First-principles data

According to r2SCAN, LiSrCrN3 in P21 has a cell volume of 158.5 Å³ and a number of atoms in the cell of 12.
According to r2SCAN, Al1 Nb1 Zr1 in P6$_{3}$/mmc has a cell volume (6 atoms) of 112.6 Å³ and a volume per atom of 18.77 Å³.
At the CHGNet 0.3.0 (machine-learned potential) level, antifluorite magnesium silicide shows a cell volume (12 atoms) of 257.5 Å³ and a volume per atom of 21.46 Å³.
According to r2SCAN+D3(BJ), K1 Mg4 P3 in R$\bar{3}$m has a cell volume (hexagonal axes, 24 atoms) of 545.5 Å³.
According to r2SCAN, S2 Se1 Y4 in R$\bar{3}$m has a cell volume (hexagonal axes, 21 atoms) of 508.3 Å³.
At the r2SCAN+rVV10 level, Bi1 Cd1 I1 O2 in Amm2 shows a cell volume of 214.7 Å³, a number of atoms in the cell of 10 and a volume per atom of 21.47 Å³.
According to PBEsol, Al1 In2 N3 in Imm2 has a cell volume of 163.3 Å³ and a number of formula units Z of 2.
According to HSE06, Cl6 K2 Na1 Y1 in R$\bar{3}$ has a cell volume (hexagonal axes) of 890.4 Å³ and a number of atoms in the cell of 30.
At the r2SCAN level, Al1 Sr2 Zn2 in Immm shows a cell volume (10 atoms) of 264.7 Å³ and a volume per atom of 26.47 Å³.
At the PBEsol level, Cd4 Se1 Sn1 Te4 in R3m shows a cell volume (hexagonal axes) of 805.1 Å³ and a number of atoms in the cell of 30.
According to r2SCAN, B1 C1 Mg1 in P$\bar{6}$m2 has a cell volume of 25.98 Å³ and a number of atoms in the cell of 3.
At the r2SCAN level, Ge1 Ru2 Si1 Y1 in I4mm shows a cell volume of 170.6 Å³ and a number of formula units Z of 2.
According to r2SCAN, Al8 H8 Mo3 N16 Nb1 in Pmm2 has a cell volume of 346.7 Å³ and a number of atoms in the cell of 36.
At the LDA level, CdI2-type hafnium disulfide shows a cell volume of 62.08 Å³, a number of formula units Z of 1 and a volume per atom of 20.69 Å³.
According to PET-OMat-S (machine-learned potential), Cd1 Hg1 Se2 in P4/mmm has a cell volume (4 atoms) of 96.43 Å³.
At the PET-MAD-S 1.6 (machine-learned potential) level, In2 Pt1 Sr1 in Cmcm shows a cell volume of 394.4 Å³ and a number of atoms in the cell of 16.
According to r2SCAN+U, F6 In1 Mn1 Na1 in P4$_{2}$nm has a cell volume (Z = 2) of 248.6 Å³.
At the r2SCAN+rVV10 level, epsilon-tantalum nitride in P$\bar{6}$2m shows a cell volume (6 atoms) of 67.74 Å³.
According to PBEsol, Ge3 Sb4 in P31c has a cell volume (Z = 4) of 848.5 Å³.
According to revPBE+D3(BJ), Au1 Cu1 Sn2 in P$\bar{3}$m1 has a cell volume (Z = 1) of 81.36 Å³.
According to PET-OMat-S (machine-learned potential), C2 Ga1 Ti4 Zn1 in P$\bar{6}$m2 has a cell volume (8 atoms) of 111.0 Å³.
According to PBEsol, Al5 Cu1 Ru4 in P$\bar{6}$m2 has a cell volume of 137.0 Å³ and a number of formula units Z of 1.
According to MACE-MPA-0 (machine-learned potential), Pt1 V4 in C2/m has a cell volume (Z = 2) of 137.9 Å³.
According to rev-vdW-DF2, SeBr3 in Cm has a cell volume (16 atoms) of 494.3 Å³.
According to MACE-MPA-0 (machine-learned potential), Cd2Sn2SiO8 in C2/m has a cell volume (26 atoms) of 347.2 Å³.
At the r2SCAN+U level, NiGeO3 in R-3 shows a cell volume (hexagonal axes, Z = 6) of 288.9 Å³.
At the r2SCAN+D4 level, In1 Sb1 Te3 in R3m shows a cell volume (hexagonal axes) of 486.7 Å³, a number of atoms in the cell of 15 and a volume per atom of 32.45 Å³.
According to PBE, Ge3 N8 Sn3 in R$\bar{3}$m has a cell volume (hexagonal axes) of 502.0 Å³ and a number of atoms in the cell of 42.
According to r2SCAN+SOC, As1 Se2 Tl1 in R3m has a cell volume (hexagonal axes) of 312.7 Å³ and a number of atoms in the cell of 12.
At the PET-OMat-S (machine-learned potential) level, Ge1 Y5 in C2/m (remark: doubtful) shows a cell volume of 364.2 Å³ and a number of formula units Z of 2.
According to r2SCAN, Hg1 S1 Te1 Zn1 in R3m has a cell volume (hexagonal axes, 12 atoms) of 325.7 Å³.
According to r2SCAN+rVV10, KPbCl3 in Cmcm has a cell volume of 591.0 Å³, a number of formula units Z of 4 and a volume per atom of 29.55 Å³.